DFT results

Formula; Symmetry; Functional; Result
MnV2S6; C2/m; r²SCAN+rVV10; "log moment slope with log volume 0.33; hydrostatic bulk modulus 34.7 GPa"
Fe2MnGa; P4/mmm; r2SCAN; "log moment slope with log volume 0.52; hydrostatic bulk modulus 154 GPa"
Zr3Ti2Ni3; P63/mcm; r2SCAN; "log moment slope with log volume 2.71; hydrostatic bulk modulus 135 GPa"
Mn2Pt9Cu; P4/mmm; r2SCAN; "log moment slope with log volume 0.49; hydrostatic bulk modulus 232 GPa"
Y2CoZn16; R3m; r2SCAN; "log moment slope with log volume 0.55; hydrostatic bulk modulus 95.6 GPa"
Hf2Co3Ru; R-3m; r2SCAN; "log moment slope with log volume 1.72; hydrostatic bulk modulus 187 GPa"
CrV3O10; P-4m2; r²SCAN+U+rVV10; "log moment slope with log volume -0.12; hydrostatic bulk modulus 52.0 GPa"
ZrWMn; Imma; r2SCAN; "log moment slope with log volume 2.03; hydrostatic bulk modulus 167 GPa"
NbMoMn4; F-43m; r2SCAN; "log moment slope with log volume 1.57; hydrostatic bulk modulus 118 GPa"
Nb2Ni3Si; R-3m; r2SCAN; "log moment slope with log volume 1.20; hydrostatic bulk modulus 223 GPa"
Cr3Fe3GeAs2; P-62m; r2SCAN; "log moment slope with log volume 1.19; hydrostatic bulk modulus 91.1 GPa"
BaMn4Sb12; Im-3; r²SCAN+rVV10; "log moment slope with log volume 1.15; hydrostatic bulk modulus 42.0 GPa"
Sr2FeInO5; Cmc21; r²SCAN+U; "log moment slope with log volume 0.06; hydrostatic bulk modulus 105 GPa"
La3PtSi3; Imm2; r2SCAN; "log moment slope with log volume 1.38; hydrostatic bulk modulus 75.2 GPa"
Nb5VMn4; P4/mmm; r2SCAN; "log moment slope with log volume 7.73; hydrostatic bulk modulus 212 GPa"
BaLaCoO4; Cm; r²SCAN+U; "log moment slope with log volume 0.74; hydrostatic bulk modulus 130 GPa"
Ni2VSe4; C2/m; r2SCAN; "log moment slope with log volume 1.22; hydrostatic bulk modulus 74.4 GPa"
MnPd5Ag2; I4/mmm; r2SCAN; "log moment slope with log volume 0.29; hydrostatic bulk modulus 149 GPa"
ScCoRu2C; P4/mmm; r2SCAN; "log moment slope with log volume 2.61; hydrostatic bulk modulus 222 GPa"
Ti6AlBi; Amm2; r2SCAN; "log moment slope with log volume 5.25; hydrostatic bulk modulus 107 GPa"
Fe3Co5; P4/mmm; r2SCAN; "log moment slope with log volume 0.42; hydrostatic bulk modulus 197 GPa"
tetragonal TiRh; -; r2SCAN; log moment slope with log volume 2.37
Zr3Mn2Pd; P4/mmm; r2SCAN; "log moment slope with log volume 0.97; hydrostatic bulk modulus 94.8 GPa"
Ti8TaNb2; C2/m; r2SCAN; log moment slope with log volume 3.71